Computed values

1. Ca2RhPt3Sb4 [P-4m2]: DFT-r2SCAN conventional cell volume 223.8 Å³, number of atoms in the cell 10
2. NaB3O5 [Pnma]: r2SCAN+rVV10 conventional cell volume 947.5 Å³, number of atoms in the cell 72
3. BiCdO2Cl [P2_1/m]: r2SCAN+D3 conventional cell volume (10 atoms) 186.0 Å³
4. TaOsRh2 [C2/m]: PET-OMAD-S (machine-learned potential) conventional cell volume 114.6 Å³, number of atoms in the cell 8
5. Ti2TaAl3 [Cmmm]: PET-MAD-S 1.6 (machine-learned potential) conventional cell volume 194.6 Å³, number of formula units Z 2, volume per atom 16.22 Å³
6. Gd7P3Se6 [P-31m]: DFT-PBE conventional cell volume (Z = 1) 443.4 Å³, volume per atom 27.71 Å³
7. MgZnHg2SeTe3 [Pmm2]: DFT-PBEsol conventional cell volume (8 atoms) 246.9 Å³
8. alpha-GaPO4 [P3_121]: DFT-PBE conventional cell volume 244.7 Å³, number of atoms in the cell 18
9. Li10N3Br [P-6m2]: DFT-r2SCAN conventional cell volume 180.7 Å³, number of formula units Z 1, volume per atom 12.91 Å³
10. La3RuPb [Pm-3m]: PET-OMAD-S (machine-learned potential) conventional cell volume (5 atoms) 159.6 Å³
11. BiSbO4 [Cm]: DFT-r2SCAN conventional cell volume (Z = 2) 180.1 Å³, volume per atom 15.01 Å³
12. HgGaSe2 [R-3m]: WC conventional cell volume (hexagonal axes, 12 atoms) 256.5 Å³, volume per atom 21.38 Å³
13. Mg3O2Se [P-3m1]: LAK conventional cell volume (6 atoms) 76.63 Å³, volume per atom 12.77 Å³
14. alpha-SnS: DFT-PBE conventional cell volume 204.4 Å³, number of formula units Z 4, volume per atom 25.55 Å³
15. Ga2NAs [P3m1]: revTPSS conventional cell volume 200.3 Å³, number of formula units Z 3
16. MoIr4Al3 [P4/mmm]: DFT (LDA) conventional cell volume 110.2 Å³, number of atoms in the cell 8
17. Cs2KMoCl6 [Fm-3m]: r2SCAN+U+rVV10 conventional cell volume 1244 Å³, number of atoms in the cell 40
18. inyoite (CaB3O3(OH)5·4H2O): revTPSS conventional cell volume (116 atoms) 1006 Å³
19. CsTlCu2Ge2Se6 [P4cc]: DFT-HSE06 conventional cell volume (Z = 4) 1441 Å³
20. PbCrO3 [Pm-3m]: r2SCAN+U conventional cell volume 57.25 Å³, number of atoms in the cell 5
21. Sr2ZnSi [Amm2]: DFT (LDA) conventional cell volume 220.7 Å³, number of formula units Z 2
22. GaInO3 [Cm]: DFT-PBE conventional cell volume 250.7 Å³, number of formula units Z 4, volume per atom 12.53 Å³
23. Nb11Ta [Cmmm]: r2SCAN+D3(BJ)-ATM conventional cell volume (24 atoms) 428.1 Å³
24. Nb2Se [C2/m]: MACE-MPA-0 (machine-learned potential) conventional cell volume (Z = 8) 450.6 Å³
25. Mg14AlSb [P-6m2]: DFT-r2SCAN conventional cell volume 353.6 Å³, number of atoms in the cell 16
26. BaMgB2O5 [C2]: DFT-PBEsol conventional cell volume 233.1 Å³, number of formula units Z 2
27. Li4WO5 [I4]: r2SCAN+U conventional cell volume 176.8 Å³, number of atoms in the cell 20, volume per atom 8.840 Å³
28. USn [R-3m]: SOGGA conventional cell volume (hexagonal axes, 6 atoms) 133.2 Å³
29. LaNiNpO6 [P-31c]: r2SCAN+U conventional cell volume (18 atoms) 257.6 Å³
30. Cs2SnO3 [Cmc2_1]: DFT-HSE06 conventional cell volume 614.4 Å³, number of formula units Z 4, volume per atom 25.60 Å³
31. BiHg2BeF7 [P1]: DFT-r2SCAN conventional cell volume (Z = 1) 169.1 Å³
32. In2GaAl3Sb2As4 [Cm]: DFT-r2SCAN conventional cell volume (24 atoms) 640.1 Å³